DFT results

Measurements on BaTa2O6 (orthorhombic) find a band gap of 4.1 eV.
Q: What does DFT-HSE06 give for BaTa2O6 (Fm-3m)?
A: The computed band gap is 3.43 eV.

Task: estimate the r²SCAN+rVV10 result for Sn5TeSe4 (I4).
Answer: C11 108 GPa, C12 22.2 GPa, C13 3.2 GPa, C33 84.9 GPa, C44 0.7 GPa and C66 32.1 GPa

Q: What does r²SCAN+U, by a search for non-collinear orders give for Mo2LaO6 (P21, No. 4)?
A: The total magnetization from a noncollinear calculation is 0.00 μB per formula unit.

Q: What does DFT-r2SCAN give for MgGa2Ge2 (P-3m1)?
A: The modulus of elasticity in shear is 15.1 GPa, the E is 41.8 GPa, the Poisson coefficient is 0.38, the D_calc is 5.12 g/cm3, the bulk modulus of elasticity is 57.7 GPa and the AU is 2.0.

Task: estimate the DFT-r2SCAN result for Zr6PtSn (Pm-3).
Answer: NN Zr–Zr separation 2.67 angstrom, closest Zr–Pt contact distance 3.07 angstrom and closest Zr–Sn contact distance 3.11 angstrom

Task: estimate the r²SCAN+rVV10 result for ordered TlI0.5Br0.5 (P4/mmm, No. 123).
Answer: electron effective mass 0.34 m₀

Q: What does r²SCAN+U give for TiCrO3 (P1, No. 1)?
A: The electron effective mass is 4.50 m₀.

Q: What does r²SCAN+rVV10 shifted to the HSE06 gap give for BaPo (Fm-3m)?
A: The refractive index extrapolated to infinite wavelength is 2.46, the high-frequency relative permittivity is 6.06, the refractive index at a wavelength of 589 nm is 2.75, the threshold energy for direct absorption of 1 per micrometer is 2.54 eV, the computed onset–gap separation (E_onset − E_gap) is 0.48 eV and the threshold energy for direct absorption of 10 per micrometer is 2.73 eV.

Q: What does DFT-r2SCAN give for the (103) surface of Sr2RhO4 (I4/mmm) (ending in half a plane of O over Sr)?
A: The direction-averaged surface stress (tensile positive) is -0.5 N/m.

Task: estimate the DFT-r2SCAN result for TaNbO2N2 (C2/m) (at 600 K).
Answer: frequency below which phonons contribute 50% of κL in 100 nm grains 87 1/cm and frequency below which phonons contribute 90% of κL in 100 nm grains 456 1/cm

Q: What does DFT-r2SCAN give for CuCo3Ti4 (Pmmm, No. 47)?
A: The formation energy per atom is -0.31 eV/atom.

Task: estimate the DFT-r2SCAN result for InZn2Au2 (I4/mmm, No. 139).
Answer: bare intraband plasma frequency ħω_p 7.13 eV, lowest bare plasma energy over all polarisations 6.28 eV, lowest bulk plasmon energy 9.43 eV, −ε′/ε″ (633 nm) 0.92, solar absorptance of an opaque sample 22 % and VLT (10 nm film) 19 %

Task: estimate the DFT-r2SCAN result for AgPtIrO6 (P-31c).
Answer: DOS at EF with SOC 0.39 per eV per atom

Task: estimate the DFT-r2SCAN result for AgLa4O7 (C2/m, No. 12).
Answer: B0 118 GPa

Q: What does DFT-r2SCAN give for Ga2CaSb2O7 (R32, No. 155) (remark: signs depend on the cell's orientation)?
A: The purely electronic Pockels coefficient r11 is 0.91 pm/V and the purely electronic Pockels coefficient r41 is 0.00 pm/V.

Q: What does r²SCAN+rVV10 with dielectric-dependent hybrid r²SCAN band edges give for I-42d ZnSnP2(100) on F-43m CuBr(100), fit 2 (remark: not checked against measurements)?
A: The valence band offset ΔEv (positive if lower in CuBr) is 0.94 eV and the conduction band offset ΔEc (positive if lower in CuBr) is 0.04 eV.